First-principles data

Task: estimate the HSE06 result for Nd₃GaO₆ [Cmc2₁] (remark: without spin-orbit coupling).
Answer: complexity factor of the electrons in HSE06 1, electron mass in HSE06, in the lightest direction 0.46 mₑ, electron mass in HSE06, in the heaviest direction 0.49 mₑ, least vertical distance from the electrons' band to the next, near its edge, in HSE06 0.80 eV, assured complexity factor of the electrons in HSE06 1 and assured density-of-states mass of the electrons in HSE06 0.47 mₑ

Q: What does r2SCAN give for Rb2PmTbO4 [P2/m] (remark: 4f levels left out)?
A: The energy above hull is 4 meV/atom and the density is 6.25 g/cm³.

Q: What does r2SCAN give for tetragonal Ruddlesden-Popper Sr₃Hf₂O₇?
A: The bulk over shear modulus is 1.69, the longitudinal sound speed is 6.16 km/s, the transverse sound speed is 3.54 km/s, the mean sound speed is 3.93 km/s, the Debye temperature is 478 K and the minimum lattice thermal conductivity is 1.2 W/(m K).

Q: What does r²SCAN+rVV10 with HSE06 band edges give for In(101) on Al-ended LiAlO2(101) (γ-LiAlO2 structure)?
A: The electron barrier is 2.89 eV.

Task: estimate the r2SCAN result for In4GaAs5 [I-4].
Answer: volume 27.2 Å³ per atom

Q: What does r²SCAN with spin–orbit coupling give for cubic cesium tin trichloride [Pm-3m] (remark: The undoped crystal's own electrons and holes change the coefficient by 10 μV/K or more up to 10¹⁸ per cm³ at 900 K, and the second set's often at heavier doping and lower temperature too. Those values hang on the gap, and on giving electrons and holes the same relaxation time. r2SCAN usually makes a gap too narrow. HSE06 gives these bands a gap of 0.81 eV)?
A: The undoped Seebeck coefficient (300 K) is 314 μV/K, the undoped Seebeck coefficient (600 K) is 213 μV/K and the undoped Seebeck coefficient (900 K) is 159 μV/K.

Q: What does r2SCAN give for YMnAl [Pnma]?
A: The mean Bader charge (Y) is 1.53 e, the mean Bader charge (Mn) is -0.68 e and the mean Bader charge (Al) is -0.85 e.

Q: What does r2SCAN give for RuRh₇ [Fm-3m]?
A: The volume is 13.7 Å³ per atom.

Q: What does r²SCAN+rVV10 give for the random-alloy phase of W(Te₀.₁₁₆₅Se₀.₈₈₃₅)₂ [P6₃/mmc]?
A: The mean nearest neighbour distances (W–Te) is 2.71 Å and the mean nearest neighbour distances (W–Se) is 2.53 Å.

Q: What does r²SCAN+rVV10 with HSE06 band edges give for the V_Rb defect in Rb₂Hg₃S₄ [Ibam] (remark: further charges may be stable)?
A: The unpaired electrons (charge 0) is 1 and the unpaired electrons (charge -1) is 0.00.

Task: estimate the r2SCAN result for Ti4GaSn [P-6m2] (+1% biaxial strain in the (0001) plane).
Answer: calculated band gap 0.00 eV

Task: estimate the PET-OMat-S (machine-learned potential) result for PuOs₂Ge₂ [I4/mmm].
Answer: volume 18.2 Å³ per atom

Task: estimate the r2SCAN result for Ca₃RhN₃ [P6₃/m].
Answer: width of hyperbolic range 0.34 eV and mean interband ε2 from 800 to 2500 nm 4.7

Q: What does r2SCAN give for K4ZnW3O12 [P-1]?
A: The electrons per atom (filled shells, O 2p) is 4.9 and the band centre from the valence band top (filled shells, O 2p) is -1.84 eV.

Task: estimate the HSE06 result for CaCoNp₂N₄ [Cmcm].
Answer: calculated band gap 0.05 eV

Task: estimate the PBEsol result for NbPd [P4/nmm].
Answer: volume 16.2 Å³ per atom

Task: estimate the r²SCAN-L result for the (010) surface of FeCo5Al6 [Cmmm] (12.0 Å film).
Answer: density of states within about 0.2 eV of the Fermi level 0.550 states/eV per atom

Task: estimate the SOGGA result for Sc2FeRuIn2 [Amm2].
Answer: formation energy -0.28 eV per atom

Task: estimate the r²SCAN+rVV10 with HSE06 band edges result for KMgF₃ (100) (Pm-3m)/KZnF₃ (100) (Pm-3m).
Answer: valence offset (film less substrate) -1.26 eV and conduction offset (film less substrate) 2.16 eV

Q: What does r2SCAN give for Cd2HgZnSe3S [Pmm2] (-2.4% biaxial strain in the (001) plane)?
A: The energy relative to the unstrained cell is 5.033 meV/atom and the mean in-plane stress, positive in tension is -1.306 GPa.

Task: estimate the r²SCAN+rVV10 result for MgF₂ (100) (P4₂/mnm)/HoNiSb (110) (F-43m).
Answer: work of separation 0.642 J/m², shortest distance across 2.37 Å and interface dipole -0.0162 eV

Task: estimate the SCAN0 result for KTlO2 [P-3m1].
Answer: calculated band gap 2.95 eV

Q: What does r²SCAN+rVV10 give for a-Zr₀.₅₇Mg₀.₂₉La₀.₁₄O₀.₆₆N₀.₆₆ (remark: a learned potential made the glass)?
A: The Cahill-Pohl minimum thermal conductivity at 300 K is 0.99 W/(m K), the Cahill-Pohl minimum thermal conductivity at high temperature is 1.1 W/(m K), the longitudinal speed of sound is 5.81 km/s and the transverse speed of sound is 2.98 km/s.

Task: estimate the r²SCAN+rVV10 result for RbHgBrF₂ [P2₁/m].
Answer: electron density of states mass 0.60 m_e, effective density of conduction states at 300 K 1.2e+19 per cm³, distance to the next conduction band 1.62 eV, hole mass 6.9 m_e, hole density of states mass 9.5 m_e and effective density of valence states at 300 K 7.3e+20 per cm³

Task: estimate the r²SCAN+rVV10 result for RbSrSbCl₆ [P312].
Answer: energy above hull 70 meV/atom, cohesive energy 3.43 eV/atom, density 2.75 g/cm³ and formation energy with spin-orbit coupling -1.927 eV/atom

Task: estimate the r2SCAN result for 8H-zinc sulphide [P6₃mc].
Answer: elastic constant (C11) 130 GPa, elastic constant (C12) 59.7 GPa, elastic constant (C13) 45.1 GPa, elastic constant (C33) 147 GPa and elastic constant (C44) 30.7 GPa

Q: What does HSE06 give for the Hᵢ defect in cristobalite-like boron phosphate?
A: The transition level above valence band (+1/-1) is 5.41 eV and the transition level below conduction band (+1/-1) is 4.11 eV.

Task: estimate the r²SCAN with HSE06 band edges result for the Li_Mg defect in orthorhombic magnesium germanium nitride (remark: further charges may be stable).
Answer: emission width at 300 K (electron capture at charge 0) 0.55 eV

Task: estimate the r²SCAN, for the best-conducting or the mean polarisation result for Tm₆Ni₂Ga [Immm] (remark: above a zero of ε1 at 0.88 eV that is too damped to count).
Answer: energy of the lowest plasmon for the best-conducting or the mean polarisation 13.97 eV

Q: What does HSE06 give for the C_Si defect in low quartz (silicon dioxide)?
A: The net spin moment (charge +1) is 1 μB and the net spin moment (charge 0) is 0 μB.

Q: What does HSE12s give for CuAg₂C₃N₃S₃ [Cm]?
A: The calculated band gap is 3.43 eV.

Q: What does r²SCAN+rVV10 give for CaAg₂(CO₃)₂ [P-3]?
A: The electron mass (in the ab plane) is 0.57 m_e and the electron mass (along c) is 0.91 m_e.